DFT results

Q: What does Boltzmann equation in r2SCAN, with Te's mass set to 209 give for rock-salt BaTe [Fm-3m] (temperature: 300, mass of: Te, mass: 209.0)?
A: The directionally averaged κ_L at 300 K from the r2SCAN phonon BTE with one element's mass altered is 6.15 W/(m·K), the phonon thermal conductivity κ_ph in the highest-κ direction at 300 K, from the Boltzmann equation with r2SCAN and a modified mass for one element is 6.15 W/(m·K), the r2SCAN BTE phonon thermal conductivity κ_ph in the direction of poorest heat conduction at 300 K, with one element assigned a different mass is 6.15 W/(m·K), the ratio of κ_ph along the most conductive direction to that along the least conductive at 300 K with one element assigned a different mass (Boltzmann transport, r²SCAN meta-GGA) is 1.00, the isotopically pure average lattice thermal conductivity at 300 K (r2SCAN, BTE, one element's mass changed) is 6.41 W/(m·K) and the average phonon linewidth-to-frequency ratio at 300 K from the r2SCAN Boltzmann transport equation with the mass of one element modified is 1.00 %.

Q: What does Boltzmann equation in r2SCAN, with Si's mass set to 72.6 give for Ag2SiO3 [P212121] (temperature: 300, mass of: Si, mass: 72.6)?
A: The directionally averaged κ_L at 300 K from the r2SCAN phonon BTE with one element's mass altered is 1.43 W/(m·K), the phonon thermal conductivity κ_ph in the highest-κ direction at 300 K, from the Boltzmann equation with r2SCAN and a modified mass for one element is 1.77 W/(m·K), the r2SCAN BTE phonon thermal conductivity κ_ph in the direction of poorest heat conduction at 300 K, with one element assigned a different mass is 1.12 W/(m·K), the ratio of κ_ph along the most conductive direction to that along the least conductive at 300 K with one element assigned a different mass (Boltzmann transport, r²SCAN meta-GGA) is 1.58, the isotopically pure average lattice thermal conductivity at 300 K (r2SCAN, BTE, one element's mass changed) is 1.45 W/(m·K) and the average phonon linewidth-to-frequency ratio at 300 K from the r2SCAN Boltzmann transport equation with the mass of one element modified is 4.11 %.

Q: What does Boltzmann equation in r2SCAN+rVV10, with P's mass set to 121.8 give for monoclinic Zn₂Sn₂Sb₃P [No. 5] (temperature: 300, mass of: P, mass: 121.8)?
A: The directionally averaged κ_L at 300 K from the r2SCAN phonon BTE with one element's mass altered is 11.12 W/(m·K), the phonon thermal conductivity κ_ph in the highest-κ direction at 300 K, from the Boltzmann equation with r2SCAN and a modified mass for one element is 11.40 W/(m·K), the r2SCAN BTE phonon thermal conductivity κ_ph in the direction of poorest heat conduction at 300 K, with one element assigned a different mass is 10.80 W/(m·K), the ratio of κ_ph along the most conductive direction to that along the least conductive at 300 K with one element assigned a different mass (Boltzmann transport, r²SCAN meta-GGA) is 1.06, the isotopically pure average lattice thermal conductivity at 300 K (r2SCAN, BTE, one element's mass changed) is 11.34 W/(m·K) and the average phonon linewidth-to-frequency ratio at 300 K from the r2SCAN Boltzmann transport equation with the mass of one element modified is 0.85 %.